Calculated properties

* Zr₃NbTi₂Ge₄ (Amm2), ε_biax = +0.8% in the (100) plane: PBEsol+DMFT electronic heat capacity coefficient 22.48 mJ/(mol K²)
* NbMo₆Cr (Amm2): DFT-r2SCAN convex hull distance ΔE_hull 74 meV/atom, cohesive energy 5.44 eV/atom, electronic density of states at the Fermi level N(EF) 0.44 per eV per atom, bare electronic specific heat coefficient γ 8.24 mJ/(mol K²), ρ 9.67 g/cm3
* Au₈Ga₂Sn (C2/m): DFT-r2SCAN convex hull distance ΔE_hull 56 meV/atom, cohesive energy 3.35 eV/atom, electronic density of states at the Fermi level N(EF) 0.30 per eV per atom, bare electronic specific heat coefficient γ 7.7 mJ/(mol K²), ρ 14.7 g/cm3, E_form (SOC) -0.051 eV/atom
* K₂Bi₈Se₁₃ (C2/m): r2SCAN+rVV10 Cv (T = 50 K) 299 J/(mol K), Cv (T = 100 K) 469 J/(mol K), Cv (T = 200 K) 543 J/(mol K), Cv (T = 298 K) 559 J/(mol K), Cv (T = 600 K) 570 J/(mol K), Cv (T = 1000 K) 573 J/(mol K)
* V₂IrSi (Immm): DFT-r2SCAN convex hull distance ΔE_hull 100 meV/atom, cohesive energy 5.89 eV/atom, electronic density of states at the Fermi level N(EF) 0.54 per eV per atom, bare electronic specific heat coefficient γ 5.12 mJ/(mol K²), ρ 10.42 g/cm3, E_form (SOC) -0.607 eV/atom
* RhPtNiGa (F4̄3m), (110) surface, thickness t = 8.4 Å: PBEsol+DMFT electronic heat capacity coefficient 31.140 mJ/(mol K²)
* Pr₁₂Re₅C₁₅ (P6̄2m): DFT-r2SCAN (remark: 4f levels left out) convex hull distance ΔE_hull 0.0 meV/atom, electronic density of states at the Fermi level N(EF) 0.21 per eV per atom, bare electronic specific heat coefficient γ 15.7 mJ/(mol K²), ρ 8.09 g/cm3, E_form (SOC) -0.355 eV/atom
* Ca₈RhPt₂ (Cm): DFT-r2SCAN convex hull distance ΔE_hull 85 meV/atom, cohesive energy 3.54 eV/atom, electronic density of states at the Fermi level N(EF) 0.43 per eV per atom, bare electronic specific heat coefficient γ 11.2 mJ/(mol K²), ρ 4.14 g/cm3, E_form (SOC) -0.476 eV/atom
* Ta2W5Mo (Pbam): DFT-r2SCAN convex hull distance ΔE_hull 13 meV/atom, cohesive energy 7.77 eV/atom, electronic density of states at the Fermi level N(EF) 0.36 per eV per atom, bare electronic specific heat coefficient γ 6.80 mJ/(mol K²), ρ 17.55 g/cm3, E_form (SOC) -0.099 eV/atom
* scandium oxybromide (ScOBr) (Pmmn): r2SCAN+rVV10 vibrational contribution to the entropy at 50 K 10.2 J/(mol K), vibrational contribution to the entropy at 100 K 26.4 J/(mol K), vibrational contribution to the entropy at 200 K 56.1 J/(mol K), vibrational contribution to the entropy at 298 K 79.2 J/(mol K), vibrational contribution to the entropy at 600 K 126.6 J/(mol K), vibrational contribution to the entropy at 1000 K 163.5 J/(mol K)
* Ca₂Ag₅Zn₅ (Pmmm): DFT-r2SCAN convex hull distance ΔE_hull 1 meV/atom, cohesive energy 2.38 eV/atom, electronic density of states at the Fermi level N(EF) 0.42 per eV per atom, bare electronic specific heat coefficient γ 11.9 mJ/(mol K²), ρ 6.97 g/cm3
* SrGeO3 (Pm-3m): DFT-r2SCAN vibrational contribution to the entropy at 50 K 4.0 J/(mol K), vibrational contribution to the entropy at 100 K 21.5 J/(mol K), vibrational contribution to the entropy at 200 K 64.0 J/(mol K), vibrational contribution to the entropy at 298 K 100.0 J/(mol K), vibrational contribution to the entropy at 600 K 176.5 J/(mol K), vibrational contribution to the entropy at 1000 K 237.5 J/(mol K)